Simulation summary

formula & symmetry & case & method & remark & result \\
\hline
Na3Ba3SbBi2 & P-62m, #189 & - & MACE-MPA-0 (machine-learned potential) & - & elastic constant C44 15.69 GPa; Poisson's ratio (Hill average) 0.254; longitudinal speed of sound in a polycrystal 2.855 km/s; transverse speed of sound in a polycrystal 1.639 km/s; elastic Debye temperature 162.3 K \\
Mg(NH3)(H5BN)2 & P21/c & (100) surface, ending in half a plane of H over half a plane of H, N, half a plane of H and B & r2SCAN+rVV10 & - & surface energy 0.18 J/m² \\
Rh3CuIn4 & I4/mmm & - & r²SCAN & - & resistivity times mean free path along worst axis 15.5 ×10⁻¹⁶ Ω m² \\
Sr9Ge5 & P63/m & (0001) surface & r²SCAN & on (0001), C next to Sr, H to Ge and Sr & barrier to splitting adsorbed CH4 in r2SCAN 0.98 eV; barrier to splitting gaseous CH4 in r2SCAN 0.852 eV; transition-state energy for splitting CH4 in r2SCAN 0.85 eV \\